Computed values

trigonal C3 Nb2 Ti1 (#164); GGA-PBEsol; bulk modulus 301 GPa
trigonal Al2 As3 B1 (#156); GGA-PBEsol; bulk modulus 82 GPa
tetragonal Al2 Ga1 P3 (#119); GGA-PBEsol; bulk modulus 86 GPa
L12 AgAu3 (Pm-3m); PET-OMAD-S (machine-learned potential); bulk modulus 145 GPa
zinc-blende ZnS, uniaxial strain ∥ [110]: +1%; GGA-PBEsol; bulk modulus 78 GPa [lab value: unstrained ZnS (cubic, F-43m): bulk modulus = 77.1 GPa]
monoclinic CoPS (cobalt phosphosulphide) (#14); r²SCAN; bulk modulus 160 GPa
antifluorite Li2Se (Fm-3m); GGA-PBEsol; bulk modulus 35 GPa
rock-salt scandium monosulphide; GGA-PBE; bulk modulus 101 GPa